| Crystal | Space group | Case | Method | Remark | Result | lab value |
|---|---|---|---|---|---|---|
| NH4Co(HCO2)Cl2 | C2/c | - | r2SCAN+U+rVV10 | - | heat capacity Cv at 50 K 38 J/(mol K); heat capacity Cv at 100 K 92 J/(mol K); heat capacity Cv at 200 K 143 J/(mol K); heat capacity Cv at 298 K 164 J/(mol K); heat capacity Cv at 600 K 206 J/(mol K); heat capacity Cv at 1000 K 241 J/(mol K) | - |
| MgFeP2O7 | P-1 | - | r2SCAN+U | - | vibrational entropy S_vib at T = 50 K 9 J/(mol K); vibrational entropy S_vib at T = 100 K 38 J/(mol K); vibrational entropy S_vib at T = 200 K 109 J/(mol K); vibrational entropy S_vib at T = 298 K 172 J/(mol K); vibrational entropy S_vib at T = 600 K 318 J/(mol K); vibrational entropy S_vib at T = 1000 K 444 J/(mol K) | - |
| americium (Am) | Fm-3m | - | r²SCAN | - | convex hull distance ΔE_hull 0.0 meV per atom; atomization energy per atom 2.29 eV atom⁻¹; density of states at the Fermi level 1.01 per eV per atom; bare Sommerfeld coefficient 2.39 mJ/(mol K²); ρ_calc 11.96 g cm⁻³; heat of formation with spin-orbit effects included 0.010 eV atom⁻¹ | density = 13.78 g/cm³ (ccp); Am (P63/mmc): cohesive energy = 2.73 eV per atom (0 K), Sommerfeld coefficient = 3 mJ/(mol K²) (approximate) |
| Hf2PdSb3 | P-4m2 | - | PBEsol+DMFT | - | Sommerfeld coefficient 6.618 mJ/(mol K²) | - |
| Fe4PtNi | - | film with its surfaces parallel to the (110) planes, about 8 Å thick, orientation given in the ordered crystal's axes, with ruthenium in place of the outermost iron | PBEsol+DMFT | - | Sommerfeld coefficient 64.14 mJ/(mol K²) | - |
| amorphous Mo56Ni32Nb12 | - | - | r²SCAN | a learned potential made the glass | phonon entropy at 300 K 3.93 k_B per atom; ZPE 32.1 meV per atom | - |
| TiFeAl2 | F-43m | - | r²SCAN | - | vibrational entropy S_vib at T = 100 K 21.6 J/(mol K); vibrational entropy S_vib at T = 200 K 62.0 J/(mol K); vibrational entropy S_vib at T = 298 K 94.8 J/(mol K); vibrational entropy S_vib at T = 600 K 159.2 J/(mol K); vibrational entropy S_vib at T = 1000 K 209.2 J/(mol K) | - |
| V2Pd6Zn | Fmmm | - | r²SCAN | - | convex hull distance ΔE_hull 99 meV per atom; atomization energy per atom 4.21 eV atom⁻¹; density of states at the Fermi level 0.70 per eV per atom; bare Sommerfeld coefficient 14.94 mJ/(mol K²); ρ_calc 10.17 g cm⁻³ | - |